Computed values

## Hf2Pt2S3Se5 in P3m1
PET-MAD-S 1.6+D3(BJ) (machine-learned potential) results
remark: without LO-TO splitting
highest zone-center phonon: 320 cm⁻¹

## La2Rh3PtGa4 in P-4m2, tetragonal
r²SCAN results
remark: metallic, and in good metals electrons carry most of the heat
bulk over shear modulus: 3.80
longitudinal sound speed: 4.30 km/s
transverse sound speed: 1.90 km/s
mean sound speed: 2.14 km/s
Debye temperature: 239 K
minimum lattice thermal conductivity: 0.63 W/(m K)

## C16H10ZnN4O2 in P-1, at 3 GPa
rVV10 results
volume: 8.8 Å³ per atom

## BaCo10As6 in Pnma
r²SCAN results
magnetic moment: 0.00 μB per atom

## Be2CdHgS4 in I-4
r²SCAN results
lowest optical phonon at the zone centre (negative if imaginary): 58.98 cm⁻¹

## Hf6ZnIn in P4/mmm, tetragonal
r²SCAN results
plasma frequency: 3.34 eV
rms Fermi velocity: 3.32 ×10⁵ m/s
resistivity times mean free path: 16.1 ×10⁻¹⁶ Ω m²
lowest plasma frequency: 3.33 eV
highest plasma frequency: 3.34 eV
resistivity times mean free path along best axis: 15.7 ×10⁻¹⁶ Ω m²

## Ca2PtAu in P4/mmm, (110) surface, 7.4 Å film
optB88-vdW results
calculated band gap: 0.00 eV

## AgSn2(PO4)3 in R-3c, rhombohedral, free holes
HSE06+SOC results
remark: The holes are so heavy that they may hop rather than move in bands, which the calculation assumes
highest power factor over relaxation time (300 K): 6.1 ×10¹⁰ W/(m K² s)
highest power factor over relaxation time (600 K): 6.4 ×10¹⁰ W/(m K² s)
highest power factor over relaxation time (900 K): 5.5 ×10¹⁰ W/(m K² s)

## Mg5Rh2Ir in I4/mmm, tetragonal
r²SCAN results
reflectance (450 nm): 55 %
reflectance (550 nm): 64 %
reflectance (633 nm): 64 %
reflectance (650 nm): 63 %

## NbSi4C5 in R3m, rhombohedral, neutral C vacancy (V_C) (site 4 of 5), 40-atom simulation cell
HSE results
remark: doubtful: the average over energy may be far from the value at the Fermi level itself, and can even change the other way
density of states within about 0.4 eV of the Fermi level: 0.157 states/eV per atom

## MgAl2TiO6 in R3, F on O's site, site 9b at 0.06 0.7 0.28
r2SCAN with HSE06 band edges results
remark: further charges may be stable
zero phonon line (hole capture at charge 0): 3.84 eV
relaxation energy (hole capture at charge 0): 1.06 eV
mean phonon energy (hole capture at charge 0): 79 meV
lower bound on the Huang Rhys factor (hole capture at charge 0): 13.4
classical barrier to nonradiative capture (hole capture at charge 0): 1.83 eV
emission peak if radiative (hole capture at charge 0): 2.78 eV

## Mn2Ni3Pt2 in C2/m, monoclinic
r²SCAN results
nearest neighbours (Ni–Ni): 2.55 Å
nearest neighbours (Mn–Pt): 2.59 Å
nearest neighbours (Mn–Ni): 2.60 Å

## Sc2GeTe in P63/mmc, hexagonal
HSE results
calculated band gap: 0.00 eV

## KCd2Hg2As3 in R-3m, rhombohedral
r²SCAN results
formation energy: -0.23 eV per atom

## AlB2-type CrB2
LDA (VWN) results
magnetic moment: 0.26 μB per atom

## Nb5Cr4Fe in P4/mmm, tetragonal
r²SCAN results
elastic constant (C11): 327 GPa
elastic constant (C12): 115 GPa
elastic constant (C13): 109 GPa
elastic constant (C33): 317 GPa
elastic constant (C44): 40.0 GPa
elastic constant (C66): 44.7 GPa

## C24H20AlCl4P in I-4, tetragonal
r2SCAN+rVV10 results
shear modulus: 5.6 GPa
Young's modulus: 14.6 GPa
Poisson ratio: 0.30
density: 1.49 g/cm³
hydrostatic bulk modulus: 11.5 GPa
universal anisotropy index: 1.7

## Rh(SO4)F in P-1, at 600 K
r²SCAN results
lattice thermal conductivity: 3.3 W/(m K)
isotopically pure lattice thermal conductivity: 3.3 W/(m K)
lattice thermal conductivity in 100 nm grains: 2.6 W/(m K)
lattice thermal diffusivity: 1.1 mm²/s
isochoric heat capacity: 3.07 MJ/(m³ K)
heat capacity weighted anharmonic linewidth percent of frequency: 5.0

## Zr3Pd4Bi4 in I-42m, tetragonal
r2SCAN+SOC results
remark: The undoped crystal's own electrons and holes change the coefficient by 10 μV/K or more up to 10¹⁹ per cm³ at 600 K and up to 10²⁰ at 900 K, and the second set's often at heavier doping and lower temperature too. Those values, of which some even have their sign reversed, hang on the gap, and on giving electrons and holes the same relaxation time. HSE06 gives these bands a gap of 0.54 eV
undoped conductivity over relaxation time (a, 300 K): 0.00058 ×10¹⁸ per Ω m s
undoped conductivity over relaxation time (a, 600 K): 0.10 ×10¹⁸ per Ω m s
undoped conductivity over relaxation time (a, 900 K): 0.73 ×10¹⁸ per Ω m s
undoped conductivity over relaxation time (c, 300 K): 0.00014 ×10¹⁸ per Ω m s
undoped conductivity over relaxation time (c, 600 K): 0.040 ×10¹⁸ per Ω m s
undoped conductivity over relaxation time (c, 900 K): 0.46 ×10¹⁸ per Ω m s

## inverse spinel NiFe2O4 in Imma
r2SCAN+U results
rms displacement along one axis at 298 K (Ni): 0.064 Å
rms displacement along one axis at 298 K (Fe): 0.064 Å
rms displacement along one axis at 298 K (O): 0.071 Å

## PtAu14Sn in Amm2, orthorhombic
r²SCAN results
plasma frequency: 5.16 eV
rms Fermi velocity: 7.28 ×10⁵ m/s
resistivity times mean free path: 14.7 ×10⁻¹⁶ Ω m²
lowest plasma frequency: 5.00 eV
highest plasma frequency: 5.39 eV
resistivity times mean free path along best axis: 14.2 ×10⁻¹⁶ Ω m²

## CsK2PdF5 in P4/mbm, electrons
HSE06+SOC results
remark: The electrons are so heavy that they may hop rather than move in bands, which the calculation assumes
Seebeck coefficient at 600 K (doping 1e+18 per cm³): -810 μV/K
Seebeck coefficient at 600 K (doping 1e+19 per cm³): -611 μV/K
Seebeck coefficient at 600 K (doping 1e+20 per cm³): -412 μV/K
Seebeck coefficient at 600 K (doping 1e+21 per cm³): -207 μV/K

## TaW6Ru in P4/mmm, tetragonal
rev-vdW-DF2 results
remark: doubtful: it includes the strain energy of another functional's geometry
formation energy: 0.04 eV per atom

## amorphous Ga50Ta50 oxide
r2SCAN with HSE06's shift results
remark: a learned potential made the glass
calculated Tauc gap: 4.827 eV
refractive index at 633 nm: 1.974